According to GGA-PBEsol, monoclinic Al2AgZn3 (Pm, monoclinic) (remark: doubtful: the cell and its end members may not have kept one structure) has a ΔE_mix vs. Cmcm Ag2Al and Cmcm Zn2Al of 0.499 meV atom⁻¹.